Simulation summary

1. PmCuOSe (P4/nmm): r²SCAN volumetric mass density 7.30 g/cm3, energy relative to competing phases -9 meV/atom
2. MgTi<sub>4</sub>C<sub>4</sub>O (I4/mmm, no. 139): r²SCAN volumetric mass density 4.59 g/cm3, cohesive energy 6.64 eV per atom, total density of states (TDOS) at E<sub>F</sub> 0.129 per eV per atom
3. Sc2AsS (R-3m): r2SCAN+rVV10 volumetric mass density 4.31 g/cm3, energy relative to competing phases 6 meV/atom, cohesive energy 5.54 eV per atom, total density of states (TDOS) at E<sub>F</sub> 0.37 per eV per atom
4. Hf<sub>0.64</sub>Lu<sub>0.3</sub>Ti<sub>0.06</sub>O<sub>1.85</sub> glass: r2SCAN+rVV10 (remark: a learned potential made the glass) specific mass 9.10 g/cm3
5. TiRuO4 (P21/c): r²SCAN volumetric mass density 5.63 g/cm3, energy relative to competing phases 14 meV/atom, cohesive energy 5.97 eV per atom, total density of states (TDOS) at E<sub>F</sub> 0.21 per eV per atom
6. Ca2Ga3Ge (P3m1): r²SCAN volumetric mass density 4.42 g/cm3, energy relative to competing phases 13 meV/atom, cohesive energy 3.36 eV per atom, total density of states (TDOS) at E<sub>F</sub> 0.24 per eV per atom
7. Mg-Nb-Al compound MgNbAl<sub>4</sub> (F-43m, no. 216): GGA-PBEsol volumetric mass density 3.754 g/cm3, average distance from each atom to its closest neighbor 2.747 angstrom, cell parameter a 7.358 angstrom, average Mg-site bond length (16 nearest neighbors) 3.085 angstrom
8. Ge<sub>0.45</sub>Te<sub>0.39</sub>Se<sub>0.16</sub> glass: r2SCAN+rVV10 (remark: a learned potential made the glass) specific mass 5.28 g/cm3